* CaP3 (calcium triphosphide) [C2/m]: r2SCAN energy above hull 16 meV/atom, cohesive energy 3.80 eV/atom, density 2.71 g/cm³
* Na2BO2(OH) [Pnma], at 300 K: r2SCAN median speed (heat carriers) 2.7 km/s
* BaZrGeO5 [C2/c]: r2SCAN electronic permittivity 3.70, ionic permittivity 16.1, refractive index 1.92, birefringence 0.080, reflectance below the gap 0.100, electronic polarisability 13.6 Å³ per formula unit
* La2CuAu3Sn4 [P-4m2], +1.6% biaxial strain in the (110) plane, other dimensions held: PBEsol calculated band gap 0.00 eV
* La2NiZn [Amm2], at 3 GPa: r2SCAN lowest optical phonon at the zone centre (negative if imaginary) 56.04 cm⁻¹
* InGaP2 [R3m], R3m order with 25% unlike pairs: r2SCAN lattice constant a 4.012 Å, lattice constant c 79.00 Å, density 4.460 g/cm³, mean distance to the nearest neighbour 2.422 Å
* BaMgSbF [P4/nmm]: r²SCAN and r²SCAN+rVV10 highest polar longitudinal frequency 309 cm-1
* NaTa3O8 [Ibam], Na vacancy, in the growth that favours it most: r²SCAN with HSE06 band edges formation energy with Fermi level in mid gap 0.50 eV
* SrRu2O6 [P-31m], (10-11) surface plane, 2 O termination above Ru: r2SCAN surface energy 0.88 J/m²
* FeVF6 [R-3]: r²SCAN+U elastic constant (C11) 70.0 GPa, elastic constant (C12) -20.7 GPa, elastic constant (C13) 29.0 GPa, elastic constant (C33) 108 GPa, elastic constant (C44) 60.7 GPa, elastic constant (C14) -29.3 GPa
* MgSe [R3m]: PBEsol lowest optical phonon at the zone centre (negative if imaginary) 40.70 cm⁻¹, mean electronic relative permittivity 4.758, long-wavelength refractive index (mean over directions) 2.181, birefringence (extraordinary less ordinary index) 0.014 [measured: MgSe (phase not stated): refractive index 2.42 (at 589 nm); MgSe (rock-salt, Fm-3m): electronic permittivity 5.95]
* HfZrMoAu [P4mm]: r2SCAN bulk modulus 154 GPa
* CrTi23O48 [P1]: r²SCAN+U bulk modulus 196 GPa
* Ti3Ru2NiGa2Al [Amm2]: r2SCAN calculated band gap 0.00 eV
* Pb2SnGeAs4 [I-4]: HSE06 calculated smallest direct gap 0.388 eV
* BaSiN2 [Cmce], nitrogen vacancy, site 8f at 0 0.1 0.42: r²SCAN with HSE06 band edges zero phonon line (hole capture at charge 0) 2.99 eV, relaxation energy (hole capture at charge 0) 0.89 eV, mean phonon energy (hole capture at charge 0) 58 meV, lower bound on the Huang Rhys factor (hole capture at charge 0) 15.4, classical barrier to nonradiative capture (hole capture at charge 0) 1.24 eV, emission peak if radiative (hole capture at charge 0) 2.10 eV